Crystal & Space group & System & Theory & Bulk modulus B0 [GPa] & lab value \\
\hline
HfMoZr4N6 & Pm & - & PBEsol & 280 & - \\
silicon(IV) oxide (SiO2) & I-42d, #122 & - & r²SCAN & 26 & SiO2 (phase not stated): bulk modulus = 38 GPa (silica) \\
KMgSb & P63/mmc, #194 & - & r²SCAN+rVV10 & 23 & - \\
CaMnCl6 & R-3, #148 & - & r²SCAN & 27 & - \\
Cd2Zn5S4Se3 & R3m, #160 & - & PBEsol & 66 & - \\
Ag2HfCl6 & R-3 & - & PET-MAD-S 1.6 (machine-learned potential) & 16 & - \\
RbNaAg2Se2 & P-3m1, #164 & - & PBEsol & 33 & - \\
Ca2Cu2BiSb & P-4m2 & 1 + 1 superlattice & PBEsol & 59 & - \\
Au2Be & I4/mmm & - & r²SCAN & 152 & - \\
In5S7 & C2/m, #12 & - & r²SCAN & 44 & - \\
BaCuZnF7 & P21/c, #14 & - & r²SCAN+U & 69 & - \\
CuMnNbS4 & Imma, #74 & - & r²SCAN & 81 & - \\
Hf4GaGe & P4/mcc, #124 & - & r²SCAN & 134 & - \\
TiRhPt2 & P4/mmm & - & r²SCAN & 261 & - \\
BaPtV2O8 & P-3 & - & r²SCAN & 42 & - \\
Mn2ZrF8·6H2O & C2/c, #15 & - & r²SCAN+U+rVV10 & 49 & - \\